Simulation summary

Calculations on NaLiSe [#131] with SCAN+rVV10 yield a unit cell volume (Z = 2) of 132.3 Å³ and a volume per atom of 22.05 Å³. Calculations on HfAu3 [Pmmn] with PET-MAD (a learned potential that was trained on r2SCAN), at its own relaxed structure and not DFT's yield a unit-cell volume (Z = 2) of 143.9 Å³ and a volume per atom of 17.99 Å³. Calculations on Si5GeN8 [Pm] with GGA-PBE yield a unit cell volume of 153.4 Å³ and a number of formula units Z of 1. With r²SCAN, we obtain for Y3Re [Pnma] a unit cell volume of 433.9 Å³ and a number of atoms in the cell of 16.